With r²SCAN+rVV10, we obtain for OsBr2Cl8 in #12 a unit cell volume of 608.3 Å³ and a number of formula units Z of 2.
Calculations on Nb2Tl in #139 with PBEsol yield a unit cell volume of 115.0 Å³ and a number of formula units Z of 2.
Calculations on ordered Cd0.5Zn0.5S in #115 with Stillinger-Weber (force field) yield a unit cell volume of 88.63 Å³ and a number of atoms in the cell of 4.
With PET-MAD-S 1.6 (machine-learned potential), we obtain for RbBrF2 in R-3m a unit cell volume (hexagonal axes) of 323.9 Å³ and a number of atoms in the cell of 12.
Calculations on PmAg4Cd in #216 with r2SCAN yield a unit cell volume (24 atoms) of 487.9 Å³.
Calculations on La2ThPN5 in #140 with r2SCAN yield a unit cell volume (36 atoms) of 503.6 Å³.
With r²SCAN+rVV10, we obtain for Tl3Pu2ZrS6 in #12 a unit cell volume (24 atoms) of 612.0 Å³.
Calculations on Rb4Cd3Br10 in #139 with r²SCAN+rVV10 yield a unit cell volume of 1145 Å³ and a number of formula units Z of 2.